With r2SCAN, we obtain for Co<sub>2</sub>Pd<sub>2</sub>Cu<sub>3</sub> in Imm2 a unit cell volume of 176.6 Å³ and a number of formula units Z of 2.
With r2SCAN, we obtain for Cd<sub>3</sub>Y<sub>6</sub>Al<sub>2</sub>In in Immm a conventional cell volume (24 atoms) of 606.4 Å³.
With PBEsol, we obtain for BaLa<sub>2</sub>ZnS<sub>5</sub> in I4/mcm a unit-cell volume (36 atoms) of 838.3 Å³.
With PBEsol, we obtain for Zr<sub>3</sub>NiAl<sub>2</sub>N in Fd-3m a volume of the unit cell of 1704 Å³ and a number of formula units Z of 16.
With r2SCAN, we obtain for CoPt<sub>2</sub>Sn<sub>3</sub> in P6<sub>3</sub>/mmc a conventional cell volume of 228.1 Å³ and a number of atoms in the cell of 12.
Calculations on tetragonal europium vanadate in I4<sub>1</sub>/amd with HSEsol yield a conventional cell volume (24 atoms) of 324.2 Å³.
Calculations on CsCl-type CsI in Pm-3m with RPBE yield a volume of the unit cell of 115.5 Å³ and a number of atoms in the cell of 2.
Calculations on ZrGaTl2 in I4/mmm with TM yield a unit cell volume of 170.2 Å³ and a number of formula units Z of 2.
With PBEsol+D3(BJ), we obtain for Ba<sub>2</sub>Zn<sub>3</sub> in P-3m1 a unit-cell volume of 144.7 Å³, a number of atoms in the cell of 5 and a volume per atom of 28.93 Å³.
Calculations on IrRh<sub>3</sub> in Pmmm with SevenNet-0 (machine-learned potential) yield a cell volume of 57.30 Å³, a number of atoms in the cell of 4 and a volume per atom of 14.32 Å³.
With r2SCAN, we obtain for rubidium niobate (RbNbO<sub>3</sub>) in R3m a volume of the conventional unit cell (hexagonal axes) of 205.8 Å³ and a number of formula units Z of 3.
Calculations on L21 Rh<sub>2</sub>MnAl with r2SCAN yield a unit-cell volume (Z = 4) of 217.4 Å³.